Calculated properties

According to r2SCAN+rVV10 with independent particles and HSE06's gap, at long wavelengths, MoO7Te2 (space group P21/c) has a long-wavelength birefringence in the independent-particle approximation of 0.091 and an independent-particle refractive index in the long-wavelength limit of 2.19. According to r2SCAN with independent particles and HSE06's gap, at long wavelengths, BiO19Ta7 (space group P-6c2) has a long-wavelength birefringence in the independent-particle approximation of 0.050 and an independent-particle refractive index in the long-wavelength limit of 2.23.